| crystal | symmetry | theory | result |
|---|---|---|---|
| Rb2AuAs | Cmcm | AM05 | unit-cell volume 527.5 Å³; number of atoms in the cell 16 |
| Ti4Cd3 | P6/mmm | SevenNet-0 (machine-learned potential) | unit cell volume 131.6 Å³; number of atoms in the cell 7 |
| Cs6Bi4O9 | P-1 | r²SCAN | conventional cell volume (38 atoms) 975.8 Å³ |
| CoCuIn2Sn4 | C2/m | r²SCAN | volume of the conventional unit cell (32 atoms) 685.1 Å³ |
| Cs3NiSiO5 | P21/m | r2SCAN+U | volume of the unit cell 442.0 Å³; number of atoms in the cell 20 |
| TlSbO3 | R-3 | r²SCAN | unit cell volume (hexagonal axes, 30 atoms) 437.5 Å³ |
| Sr2NiCrO5 | Ima2 | r2SCAN+U | unit-cell volume (36 atoms) 466.6 Å³ |
| NbTaN2 | P-6m2 | PET-OMat-S (machine-learned potential) | unit-cell volume 44.10 Å³; number of formula units Z 1 |
| Mo3C2 | R-3c | PBEsol | conventional cell volume (hexagonal axes) 344.4 Å³; number of formula units Z 6 |
| Fe2PtPd | Pmmm | EAM (force field) | cell volume 52.02 Å³; number of atoms in the cell 4 |
| C28H28Br2Cd2N4O10 | P-1 | r2SCAN+rVV10 | unit cell volume 788.8 Å³; number of atoms in the cell 74; volume per atom 10.66 Å³ |
| HfTi6C2N5 | R3m | PBEsol | conventional cell volume (hexagonal axes) 411.1 Å³; number of atoms in the cell 42; volume per atom 9.788 Å³ |
| ordered HfS0.25Se1.75 | Cm | MACE-MPA-0+D3(BJ) (machine-learned potential) | volume of the conventional unit cell 565.9 Å³; number of atoms in the cell 24 |
| K3HSe2O8 | C2/m | vdW-DF-cx | unit cell volume 429.9 Å³; number of formula units Z 2 |
| HfZrTiN3 | P-3m1 | r2SCAN+D3(BJ) | unit cell volume 131.6 Å³; number of atoms in the cell 12 |
| SrNiPdAs2 | I4/mmm | r²SCAN | unit-cell volume (20 atoms) 367.2 Å³ |
| Na2ZnSiS4 | I-4 | r²SCAN | cell volume 352.3 Å³; number of formula units Z 2; volume per atom 22.02 Å³ |
| NbPtAl | F-43m | HSE12 | unit cell volume 216.5 Å³; number of atoms in the cell 12 |
| PbSiO3 | P2/c | r2SCAN0 | unit cell volume 889.2 Å³; number of atoms in the cell 60 |
| Ca4Se3 | R-3m | optB86b-vdW | cell volume V (hexagonal axes, 21 atoms) 594.9 Å³ |
| ThTlAuSeS2 | Cmcm | PET-OMat-S (machine-learned potential) | unit cell volume (24 atoms) 677.1 Å³ |
| CrO | R-3m | r²SCAN | volume of the unit cell (hexagonal axes) 135.8 Å³; number of formula units Z 6; volume per atom 11.32 Å³ |
| InB5N6 | P-6m2 | r2SCAN+D3(BJ) | volume of the conventional unit cell (12 atoms) 134.7 Å³ |
| CdGa2Se2Te2 | C2 | optB88-vdW | unit-cell volume (14 atoms) 415.7 Å³; volume per atom 29.70 Å³ |